formula	space group	case	functional	remark	result
Rb2S5	P2_12_12_1, #19	-	r2SCAN+rVV10 and r2SCAN	-	maximum energy harvesting figure of merit 0.12 GPa
Cs2Li2P2Se6	C2/m, #12	-	r2SCAN+rVV10	-	cesium electric field gradient (V_zz) 7.50 ×10²¹ V/m²; Cs quadrupolar asymmetry parameter η_Q 0.31; size of the Cs NMR quadrupolar coupling C_Q 0.622 MHz; highest nuclear quadrupole resonance frequency of cesium 0.132 MHz; lithium electric field gradient (V_zz) 0.157 ×10²¹ V/m²; Li quadrupolar asymmetry parameter η_Q 0.80
ScFeSi2	Pbam, #55	-	r2SCAN	-	log-log slope of magnetic moment versus volume 3.09; bulk modulus B 123 GPa
MnIr3Al4(001) slab	Pmmm, #47	outermost layer MnAl, subsurface IrAl and, on the other side, outermost layer IrAl, subsurface IrAl and IrAl	r2SCAN	-	mean E_surf 1.67 J/m2; average isotropic surface stress (positive = tensile) 3.2 N/m
BaMg2O3	Immm, #71	electron transport	HSE06 + spin-orbit coupling	-	(S²σ/τ)_max at T = 300 K subject to abs(S) ≥ 100 μV/K 3.4 ×10¹⁰ W/(m K² s); (S²σ/τ)_max at T = 600 K subject to abs(S) ≥ 100 μV/K 13 ×10¹⁰ W/(m K² s)
Al2CO	P-4m2, #115	-	r2SCAN	-	conduction-band density-of-states effective mass 0.34 m_e; electron effective density of states (Nc) at 300 K 5e+18 cm^-3; splitting between the lowest and second-lowest conduction bands 2.64 eV; effective mass of holes 0.76 m_e; valence-band density-of-states effective mass 2.4 m_e; valence band effective density of states N_v at 300 K 9.1e+19 cm^-3
Cd2Hg2ZnTe5	I-4m2	-	AM05	doubtful: the gap is so narrow that the bands may be inverted	electron band mass 0.02 m_e
Mg2CdZn2Te5	C2	(42-3) surface	r2SCAN+rVV10	-	surface formation energy 0.43 J/m2
Sr2EuFeO5	Fmmm, #69	-	HSE06	-	largest magnitude of the magnetisation integrated over one Eu-centred atomic sphere 5.91 μ_B; largest magnitude of the magnetisation integrated over one Fe-centred atomic sphere 3.69 μ_B; largest magnitude of the magnetisation integrated over one O-centred atomic sphere 0.20 μ_B
Ag2Zn5Ga5	C2/m, #12	-	r2SCAN	-	imaginary part of the interband dielectric function at 3 eV 10; imaginary part of the interband dielectric function at 5 eV 2.2
Co2GeO3	P-1, #2	-	r2SCAN+U and HSE06	-	maximum polar-mode LO frequency ω_LO 705 1/cm
AgGaTeSe	Cc, #9	-	r2SCAN+rVV10	-	average Ag Bader charge 0.24 e; average Ga Bader charge 0.90 e; average Te Bader charge -0.44 e; average Se Bader charge -0.71 e
EuSe	Pm-3m, #221	-	r2SCAN+rVV10	-	N(E_F) 0.24 per eV per atom
YHSe	P-6m2, #187	300 K	r2SCAN	-	median phonon mean free path for heat conduction 57 nm; median group velocity v_g of the heat carriers 2.7 km s⁻¹; median phonon lifetime (heat-carrying modes) 21 ps
RbRhPuS3	P21/m	-	r2SCAN+rVV10	-	average volume of rubidium atoms by Bader partitioning 27.1 Å^3; average volume of rhodium atoms by Bader partitioning 17.7 Å^3; average volume of plutonium atoms by Bader partitioning 19.3 Å^3; average volume of sulfur atoms by Bader partitioning 28.9 Å^3
Y2ScAl2	Immm	-	r2SCAN	-	scandium electric field gradient (V_zz) 5.91 ×10²¹ V/m²; Sc quadrupolar asymmetry parameter η_Q 0.51; size of the Sc NMR quadrupolar coupling C_Q 31.5 MHz; highest nuclear quadrupole resonance frequency of scandium 6.56 MHz